First-principles data

Within r2SCAN+D3(BJ), a nanosheet of 2H-tantalum(IV) sulfide [P6_3/mmc] (1-layer slab) is found to have a cleaving energy of 0.45 J/m².